{"compound": "SrCaAg4In2", "space_group": "R-3m", "method": "r2SCAN", "energy above the convex hull [meV/atom]": 63, "E_coh per atom [eV per atom]": 2.81, "N(EF) [per eV per atom]": 0.41, "Sommerfeld constant without mass enhancement [mJ/(mol K²)]": 7.68, "density [g/cm3]": 6.78}
{"compound": "YCuAgIn", "space_group": "F-43m", "method": "r2SCAN", "energy above the convex hull [meV/atom]": 49, "E_coh per atom [eV per atom]": 3.68, "N(EF) [per eV per atom]": 0.34, "Sommerfeld constant without mass enhancement [mJ/(mol K²)]": 3.16, "density [g/cm3]": 7.96}
{"compound": "WCr", "space_group": "Imma", "method": "r2SCAN", "energy above the convex hull [meV/atom]": 183, "E_coh per atom [eV per atom]": 5.54, "N(EF) [per eV per atom]": 0.31, "Sommerfeld constant without mass enhancement [mJ/(mol K²)]": 1.48, "density [g/cm3]": 14.04, "formation energy E_f calculated with spin–orbit coupling (SOC) [eV per atom]": 0.193}
{"compound": "TaFe2Pt", "space_group": "I-4m2", "method": "r2SCAN", "energy above the convex hull [meV/atom]": 55, "E_coh per atom [eV per atom]": 6.03, "N(EF) [per eV per atom]": 0.66, "Sommerfeld constant without mass enhancement [mJ/(mol K²)]": 6.24, "density [g/cm3]": 14.4, "formation energy E_f calculated with spin–orbit coupling (SOC) [eV per atom]": -0.294}
{"compound": "Mg6NiRh2", "space_group": "P42/mnm", "method": "r2SCAN", "energy above the convex hull [meV/atom]": 33, "E_coh per atom [eV per atom]": 3.16, "N(EF) [per eV per atom]": 0.49, "Sommerfeld constant without mass enhancement [mJ/(mol K²)]": 10.53, "density [g/cm3]": 4.60}
{"compound": "Ti3MoSi2", "space_group": "Fmm2", "method": "PBEsol+DMFT", "electronic heat capacity coefficient [mJ/(mol K²)]": 12.822}
{"compound": "ZrPd6Cu5", "space_group": "Cmmm", "method": "r2SCAN", "energy above the convex hull [meV/atom]": 28, "E_coh per atom [eV per atom]": 4.48, "N(EF) [per eV per atom]": 0.34, "Sommerfeld constant without mass enhancement [mJ/(mol K²)]": 9.6, "density [g/cm3]": 10.36}
{"compound": "CaCuIn2", "space_group": "Cmcm", "method": "r2SCAN", "phonon entropy at 50 K [J/(mol K)]": 22.0, "phonon entropy at 100 K [J/(mol K)]": 64.0, "phonon entropy at 200 K [J/(mol K)]": 123.6, "phonon entropy at 298 K [J/(mol K)]": 161.6, "phonon entropy at 600 K [J/(mol K)]": 230.0, "phonon entropy at 1000 K [J/(mol K)]": 280.8}
{"compound": "RbInTe2", "space_group": "I4/mcm", "method": "r2SCAN+rVV10", "CV,m at 50 K [J/(mol K)]": 58.8, "CV,m at 100 K [J/(mol K)]": 84.4, "CV,m at 200 K [J/(mol K)]": 95.2, "CV,m at 298 K [J/(mol K)]": 97.6, "CV,m at 600 K [J/(mol K)]": 99.2, "CV,m at 1000 K [J/(mol K)]": 99.6}
{"compound": "Pd9Al2Sb", "space_group": "P4/mmm", "method": "r2SCAN", "energy above the convex hull [meV/atom]": 37, "E_coh per atom [eV per atom]": 4.43, "N(EF) [per eV per atom]": 0.63, "Sommerfeld constant without mass enhancement [mJ/(mol K²)]": 17.8, "density [g/cm3]": 10.41, "formation energy E_f calculated with spin–orbit coupling (SOC) [eV per atom]": -0.536}
{"compound": "LaRhAs", "space_group": "P63/mmc", "method": "r2SCAN", "energy above the convex hull [meV/atom]": 26, "E_coh per atom [eV per atom]": 5.34, "N(EF) [per eV per atom]": 0.79, "Sommerfeld constant without mass enhancement [mJ/(mol K²)]": 5.58, "density [g/cm3]": 7.96}
{"compound": "NbIr3In2", "space_group": "P4/mmm", "method": "r2SCAN", "energy above the convex hull [meV/atom]": 166, "E_coh per atom [eV per atom]": 5.76, "N(EF) [per eV per atom]": 0.51, "Sommerfeld constant without mass enhancement [mJ/(mol K²)]": 7.20, "density [g/cm3]": 15.09, "formation energy E_f calculated with spin–orbit coupling (SOC) [eV per atom]": -0.307}
{"compound": "Sc4MgAg", "space_group": "P4/mmm", "method": "r2SCAN", "energy above the convex hull [meV/atom]": 20, "E_coh per atom [eV per atom]": 3.54, "N(EF) [per eV per atom]": 0.67, "Sommerfeld constant without mass enhancement [mJ/(mol K²)]": 9.48, "density [g/cm3]": 3.78}
{"compound": "Ti4VCo3", "space_group": "Pmmm", "method": "r2SCAN", "energy above the convex hull [meV/atom]": 32, "E_coh per atom [eV per atom]": 4.98, "N(EF) [per eV per atom]": 0.67, "Sommerfeld constant without mass enhancement [mJ/(mol K²)]": 12.56, "density [g/cm3]": 6.27}
{"compound": "HfZrTi2Ir2", "space_group": "Imm2", "system": "1/1 superlattice", "method": "PBEsol+DMFT", "electronic heat capacity coefficient [mJ/(mol K²)]": 12.210}
{"compound": "amorphous (Ga2O3)0.835(MgO)0.165", "method": "r2SCAN+rVV10", "remark": "a learned potential made the glass", "vibrational contribution to the entropy at room temperature [k_B per atom]": 2.25, "ZPVE [meV/atom]": 71.5}
{"compound": "antiperovskite Mn4N", "space_group": "Pm-3m", "method": "r2SCAN", "mass-specific heat capacity at room temperature [J/g·K]": 0.468, "electronic heat capacity [J/(mol K)]": 1.5}
{"compound": "ZrSeS", "space_group": "P21/m", "method": "r2SCAN+rVV10", "phonon entropy at 50 K [J/(mol K)]": 9.9, "phonon entropy at 100 K [J/(mol K)]": 31.5, "phonon entropy at 200 K [J/(mol K)]": 69.3, "phonon entropy at 298 K [J/(mol K)]": 96.0, "phonon entropy at 600 K [J/(mol K)]": 146.1, "phonon entropy at 1000 K [J/(mol K)]": 183.9}
{"compound": "BaAg2SiSe4", "space_group": "I222", "method": "r2SCAN+rVV10", "phonon entropy at 50 K [J/(mol K)]": 68.8, "phonon entropy at 100 K [J/(mol K)]": 152.0, "phonon entropy at 200 K [J/(mol K)]": 264.0, "phonon entropy at 298 K [J/(mol K)]": 336.8, "phonon entropy at 600 K [J/(mol K)]": 472.0, "phonon entropy at 1000 K [J/(mol K)]": 572.8}
{"compound": "Ce3NCl3", "space_group": "P21/m", "method": "r2SCAN", "energy above the convex hull [meV/atom]": 65, "E_coh per atom [eV per atom]": 5.01, "N(EF) [per eV per atom]": 0.38, "Sommerfeld constant without mass enhancement [mJ/(mol K²)]": 6.23, "density [g/cm3]": 5.30}
{"compound": "AgRuO4", "space_group": "I41/a", "method": "r2SCAN", "CV,m at 50 K [J/(mol K)]": 37.2, "CV,m at 100 K [J/(mol K)]": 69.6, "CV,m at 200 K [J/(mol K)]": 102.0, "CV,m at 298 K [J/(mol K)]": 118.8, "CV,m at 600 K [J/(mol K)]": 138.6, "CV,m at 1000 K [J/(mol K)]": 145.2}
{"compound": "Li3Fe2O6", "space_group": "C2/m", "method": "r2SCAN+U", "energy above the convex hull [meV/atom]": 90, "N(EF) [per eV per atom]": 0.05, "Sommerfeld constant without mass enhancement [mJ/(mol K²)]": 1.4, "density [g/cm3]": 3.80}
{"compound": "Co8RuSe8", "space_group": "Fm-3m", "method": "r2SCAN", "energy above the convex hull [meV/atom]": 80, "E_coh per atom [eV per atom]": 4.01, "N(EF) [per eV per atom]": 0.40, "Sommerfeld constant without mass enhancement [mJ/(mol K²)]": 16.0, "density [g/cm3]": 7.04}
{"compound": "Nb4V2Si5", "space_group": "Ibam", "method": "r2SCAN", "phonon entropy at 50 K [J/(mol K)]": 9, "phonon entropy at 100 K [J/(mol K)]": 54, "phonon entropy at 200 K [J/(mol K)]": 164, "phonon entropy at 298 K [J/(mol K)]": 252, "phonon entropy at 600 K [J/(mol K)]": 429, "phonon entropy at 1000 K [J/(mol K)]": 566}
{"compound": "Ba2SrS3", "space_group": "P-3m1", "method": "r2SCAN", "lowest zone-center optical phonon frequency (negative if imaginary) [cm⁻¹]": 66.84, "isotropically averaged linear thermal expansion coefficient (TEC) at room temperature [10⁻⁶/K]": 12.79, "α⊥c(300 K) [10⁻⁶/K]": 12.78, "αc at room temperature [10⁻⁶/K]": 12.80, "mode-averaged Grüneisen parameter at room temperature": 1.415, "Cp at room temperature [J/(mol K)]": 145.74}
{"compound": "La6YIn2", "space_group": "C2/m", "method": "r2SCAN", "energy above the convex hull [meV/atom]": 64, "E_coh per atom [eV per atom]": 3.90, "N(EF) [per eV per atom]": 0.90, "Sommerfeld constant without mass enhancement [mJ/(mol K²)]": 18.99, "density [g/cm3]": 6.43}
{"compound": "TaMoN", "space_group": "P4/nmm", "method": "r2SCAN", "lowest zone-center optical phonon frequency (negative if imaginary) [cm⁻¹]": 112.7, "isotropically averaged linear thermal expansion coefficient (TEC) at room temperature [10⁻⁶/K]": 5.046, "mode-averaged Grüneisen parameter at room temperature": 1.761, "Cp at room temperature [J/(mol K)]": 62.25, "S(298.15 K) [J/(mol K)]": 67.74}
{"compound": "ZrNb2VN4", "space_group": "Imm2", "system": "(100) surface, 4.5 Å film", "method": "PBEsol+DMFT", "electronic heat capacity coefficient [mJ/(mol K²)]": 18.328}
{"compound": "Y3NiPdCuAl3", "space_group": "P-6", "method": "r2SCAN", "energy above the convex hull [meV/atom]": 0.0, "E_coh per atom [eV per atom]": 4.65, "N(EF) [per eV per atom]": 0.65, "Sommerfeld constant without mass enhancement [mJ/(mol K²)]": 13.86, "density [g/cm3]": 5.60}
{"compound": "BaMn2CmO5", "space_group": "P4/mmm", "method": "r2SCAN+U", "energy above the convex hull [meV/atom]": 0.0, "N(EF) [per eV per atom]": 0.09, "Sommerfeld constant without mass enhancement [×10⁻⁴ k_B/K per atom]": 0.24, "density [g/cm3]": 7.86, "total magnetic moment [μB per formula unit]": 6.96, "formation energy E_f calculated with spin–orbit coupling (SOC) [eV per atom]": -2.741}
{"compound": "Zr2Ta4Sn3C3", "space_group": "C2/c", "method": "r2SCAN", "energy above the convex hull [meV/atom]": 83, "E_coh per atom [eV per atom]": 6.88, "N(EF) [per eV per atom]": 0.51, "Sommerfeld constant without mass enhancement [mJ/(mol K²)]": 14.4, "density [g/cm3]": 11.01, "formation energy E_f calculated with spin–orbit coupling (SOC) [eV per atom]": -0.560}
{"compound": "CoNi2Cd", "space_group": "P4/mmm", "method": "PBEsol+DMFT", "electronic heat capacity coefficient [mJ/(mol K²)]": 84.04}